At the r2SCAN+rVV10 level, Cs2Ca2US6 (C2/m) shows a m<sub>e</sub>* (DOS) of 32 mₑ, a conduction-band effective DOS at room temperature of 4.6e+21 cm⁻³, a ΔE to next CB of 0.30 eV, a hole effective mass m<sub>h</sub>* of 2.4 mₑ, a density of states effective mass of holes of 3.3 mₑ and an effective density of states for holes at room temperature of 1.5e+20 cm⁻³. According to r2SCAN+rVV10, Rb<sub>3</sub>PaPu<sub>3</sub>S<sub>8</sub> (R-3m) has a m<sub>e</sub>* (DOS) of 18 mₑ, a conduction-band effective DOS at room temperature of 1.9e+21 cm⁻³, a separation between the lowest conduction band and the next one of the same spin of 0.01 eV, an exchange splitting between the conduction band minima of the two spin channels of 0.83 eV, a hole effective mass m<sub>h</sub>* of 22 mₑ and a density of states effective mass of holes of 5.5 mₑ. According to r2SCAN, KGaP2O7 (P21/c) has a m<sub>e</sub>* (DOS) of 0.51 mₑ, a conduction-band effective DOS at room temperature of 9e+18 cm⁻³, a ΔE to next CB of 1.18 eV, a hole effective mass m<sub>h</sub>* of 4.1 mₑ, a density of states effective mass of holes of 4.5 mₑ and an effective density of states for holes at room temperature of 2.4e+20 cm⁻³. At the r2SCAN+rVV10 level, In<sub>2</sub>SiS<sub>3</sub> (P-1) shows a m<sub>e</sub>* (DOS) of 1.2 mₑ, a conduction-band effective DOS at room temperature of 3.1e+19 cm⁻³, a ΔE to next CB of 0.42 eV, a hole effective mass m<sub>h</sub>* of 0.49 mₑ, a density of states effective mass of holes of 0.91 mₑ and an effective density of states for holes at room temperature of 2.2e+19 cm⁻³. At the r2SCAN+rVV10 level, B2 potassium iodide shows a m<sub>e</sub>* (DOS) of 0.30 mₑ, a conduction-band effective DOS at room temperature of 4.1e+18 cm⁻³, a ΔE to next CB of 0.98 eV, a hole effective mass m<sub>h</sub>* of 0.85 mₑ, a density of states effective mass of holes of 2.8 mₑ and an effective density of states for holes at room temperature of 1.2e+20 cm⁻³. According to r2SCAN, NaBrO3 (P213) has a m<sub>e</sub>* (DOS) of 14 mₑ, a conduction-band effective DOS at room temperature of 1.3e+21 cm⁻³, a ΔE to next CB of 0.00 eV, a hole effective mass m<sub>h</sub>* of 8.1 mₑ, a density of states effective mass of holes of 24 mₑ and an effective density of states for holes at room temperature of 2.9e+21 cm⁻³. At the r2SCAN+rVV10 level, KMgInCl<sub>6</sub> (P-31c) shows a m<sub>e</sub>* (DOS) of 0.96 mₑ, a conduction-band effective DOS at room temperature of 2.4e+19 cm⁻³, a ΔE to next CB of 0.06 eV, a hole effective mass m<sub>h</sub>* of 7.1 mₑ, a density of states effective mass of holes of 18 mₑ and an effective density of states for holes at room temperature of 1.8e+21 cm⁻³. According to r2SCAN+rVV10, RaSr<sub>2</sub>Se<sub>3</sub> (P-3m1) has a m<sub>e</sub>* (DOS) of 1.0 mₑ, a conduction-band effective DOS at room temperature of 2.6e+19 cm⁻³, a ΔE to next CB of 1.49 eV, a hole effective mass m<sub>h</sub>* of 0.90 mₑ, a density of states effective mass of holes of 1.1 mₑ and an effective density of states for holes at room temperature of 2.9e+19 cm⁻³. According to r2SCAN, Bi<sub>16</sub>O<sub>25</sub> (I-42m) has a m<sub>e</sub>* (DOS) of 4.6 mₑ, a conduction-band effective DOS at room temperature of 2.4e+20 cm⁻³, a separation between the lowest conduction band and the next one of the same spin of 0.00 eV, an exchange splitting between the conduction band minima of the two spin channels of 1.41 eV, a hole effective mass m<sub>h</sub>* of 5.7 mₑ and a density of states effective mass of holes of 2.5 mₑ. According to r2SCAN+rVV10, Yb(O<sub>2</sub>)F<sub>2</sub> (C2/m) has a m<sub>e</sub>* (DOS) of 11 mₑ, a conduction-band effective DOS at room temperature of 8.7e+20 cm⁻³, a separation between the lowest conduction band and the next one of the same spin of 0.59 eV, a hole effective mass m<sub>h</sub>* of 5.2 mₑ, a density of states effective mass of holes of 6.4 mₑ and an effective density of states for holes at room temperature of 4.1e+20 cm⁻³. According to r2SCAN, K<sub>2</sub>AgCuF<sub>6</sub> (Fm-3m) has a m<sub>e</sub>* (DOS) of 4.0 mₑ, a conduction-band effective DOS at room temperature of 2e+20 cm⁻³, a separation between the lowest conduction band and the next one of the same spin of 0.50 eV, a hole effective mass m<sub>h</sub>* of 0.87 mₑ, a density of states effective mass of holes of 5.8 mₑ and an effective density of states for holes at room temperature of 3.5e+20 cm⁻³. At the r2SCAN+U level, CuNiF<sub>5</sub> (Immm) shows a m<sub>e</sub>* (DOS) of 13 mₑ, a conduction-band effective DOS at room temperature of 1.2e+21 cm⁻³, a separation between the lowest conduction band and the next one of the same spin of 0.05 eV, a hole effective mass m<sub>h</sub>* of 6.5 mₑ, a density of states effective mass of holes of 10 mₑ and an effective density of states for holes at room temperature of 8.2e+20 cm⁻³.